Calculated properties

lithium uranium oxide (Li₆UO₆) (R3̄m), uniaxial strain ∥ [11̄00]: +3% by HSE06 hybrid DFT => theoretical min. direct gap 4.021 eV